Computed values

With DFT (r2SCAN), we obtain for NbAl10 (Fd-3m) an absorption of a small sphere in water (400 to 700 nm) of 9.2 μm²/μm³ and an absorption of a small sphere in water (700 to 1350 nm) of 2.6 μm²/μm³. Calculations on double perovskite lanthanum zinc titanate with DFT (r2SCAN) yield a field gradient Vzz (La) of -11.2 ×10²¹ V/m², a field gradient's asymmetry (La) of 0.38, a quadrupole coupling size (La) of 55.8 MHz, a highest NQR line (La) of 11.8 MHz, a field gradient Vzz (Zn) of 0.41 ×10²¹ V/m² and a field gradient's asymmetry (Zn) of 0.37.